Calculated properties

GGA-PBEsol run on HgGaAlSeTe₃ (space group P1) finished: lowest Γ-point phonon frequency excluding acoustic modes (imaginary reported as negative) = 40.55 cm⁻¹